Simulation summary

When TaW5 (space group C2/m) is calculated with EAM (force field), the conventional cell volume (Z = 2) is 193.6 Å³ and the volume per atom is 16.13 Å³. When GaZn2Ag4Mg (space group P4/mmm, no. 123) is calculated with MACE-MPA-0 (machine-learned potential) (remark: doubtful: it relaxed to a cell whose proportions differ from the given one's by over 8%), the conventional cell volume (8 atoms) is 135.5 Å³ and the volume per atom is 16.93 Å³. When U2NBiS2 (space group P-4m2) is calculated with DFT (PBEsol), the conventional cell volume is 113.2 Å³ and the number of formula units Z is 1. When InCuNi2 (space group I4/mmm, no. 139) is calculated with DFT (PBEsol), the conventional cell volume is 102.2 Å³ and the number of formula units Z is 2. We ran SevenNet-l3i5 (machine-learned potential) on Ba7Sb4O (space group C2/m, no. 12) and found that its conventional cell volume is 1070 Å³, its number of atoms in the cell is 24 and its volume per atom is 44.57 Å³. When PtPrSi (space group I4_1md, no. 109) is calculated with r2SCAN meta-GGA, the conventional cell volume (Z = 4) is 260.0 Å³. We ran r²SCAN+rVV10 on Bi2Y2O (space group C2/m, no. 12) and found that its conventional cell volume is 510.2 Å³ and its number of atoms in the cell is 20. We ran r2SCAN meta-GGA on B4N2PSb (space group Cm, no. 8) and found that its conventional cell volume is 184.9 Å³, its number of formula units Z is 2 and its volume per atom is 11.56 Å³. When AlZn2Ag (space group Pmm2, no. 25) is calculated with r2SCAN meta-GGA, the conventional cell volume is 61.32 Å³ and the number of atoms in the cell is 4. When wurtzite mercury selenide is calculated with r2SCAN meta-GGA, the conventional cell volume is 118.4 Å³ and the number of formula units Z is 2. When RuZrSi (space group P-62m, no. 189) is calculated with DFT (PBEsol), the conventional cell volume (Z = 3) is 140.2 Å³. We ran r²SCAN+U on Cr2Mn6O9 (space group R-3, no. 148) and found that its conventional cell volume (hexagonal axes, Z = 3) is 553.4 Å³. When ZrCo3Si2 (space group C2/m) is calculated with r2SCAN meta-GGA, the conventional cell volume is 461.5 Å³, the number of atoms in the cell is 36 and the volume per atom is 12.82 Å³. We ran PET-OMat-S (machine-learned potential) on MnMoCaP2 (space group I-4m2, no. 119) and found that its conventional cell volume (10 atoms) is 169.5 Å³ and its volume per atom is 16.95 Å³. When NbCo2Zn (space group Fm-3m) is calculated with r2SCAN meta-GGA, the conventional cell volume is 207.8 Å³ and the number of atoms in the cell is 16. When Sr3Pd3Ga2Sn (space group Amm2) is calculated with SevenNet-l3i5 (machine-learned potential), the conventional cell volume (Z = 2) is 425.1 Å³. When Ti3C2Al MAX phase is calculated with PET-OMAD-S (machine-learned potential), the conventional cell volume (Z = 2) is 149.1 Å³ and the volume per atom is 12.43 Å³. When iron disilicide (space group Cmce, no. 64) is calculated with r2SCAN meta-GGA, the conventional cell volume (Z = 16) is 586.6 Å³. When ilmenite-type cobalt titanate is calculated with DFT-LDA, the conventional cell volume (hexagonal axes, Z = 6) is 270.6 Å³ and the volume per atom is 9.020 Å³. We ran DFT-LDA on GeSi3O8 (space group C2, no. 5) and found that its conventional cell volume is 328.9 Å³, its number of formula units Z is 2 and its volume per atom is 13.70 Å³. When Mn3Pt (space group Pm-3m, no. 221) is calculated with PET-OMat-S (machine-learned potential) (remark: not the ground state), the conventional cell volume is 52.33 Å³, the number of atoms in the cell is 4 and the volume per atom is 13.08 Å³. We ran PET-OMat-S (machine-learned potential) on MnBa2O3 (space group P-3m1, no. 164) and found that its conventional cell volume is 108.2 Å³, its number of atoms in the cell is 6 and its volume per atom is 18.04 Å³. We ran r2SCAN meta-GGA on In2ZnAg (space group R-3m, no. 166) and found that its conventional cell volume (hexagonal axes) is 247.1 Å³ and its number of atoms in the cell is 12. When silver metasilicate (space group P2_12_12_1, no. 19) is calculated with SevenNet-l3i5 (machine-learned potential), the conventional cell volume (24 atoms) is 337.3 Å³. We ran DFT (PBEsol) on bismuth antimonide (space group R3m, no. 160) and found that its conventional cell volume (hexagonal axes) is 193.1 Å³, its number of formula units Z is 3 and its volume per atom is 32.18 Å³. When NiZnGa (space group Pmmm) is calculated with r2SCAN meta-GGA, the conventional cell volume (Z = 1) is 44.30 Å³. When AuNaTe (space group F-43m, no. 216) is calculated with optB88-vdW, the conventional cell volume (Z = 4) is 315.1 Å³. We ran DFT (PBEsol) on Sn2InNi2Sb (space group R-3m, no. 166) and found that its conventional cell volume (hexagonal axes, 36 atoms) is 713.5 Å³. We ran PET-MAD-S 1.6 (machine-learned potential) on Ga5P2As3 (space group R3m, no. 160) and found that its conventional cell volume (hexagonal axes) is 652.4 Å³, its number of formula units Z is 3 and its volume per atom is 21.75 Å³. We ran PET-OMAD-S (machine-learned potential) on α-gallium oxide (space group R-3c, no. 167) and found that its conventional cell volume (hexagonal axes, Z = 6) is 291.7 Å³. We ran r2SCAN meta-GGA on LiAl2 (space group I4/mmm) and found that its conventional cell volume is 99.12 Å³ and its number of formula units Z is 2. We ran DFT (PBEsol) on AlPb2AgLa (space group I-4m2, no. 119) and found that its conventional cell volume is 256.4 Å³ and its number of formula units Z is 2.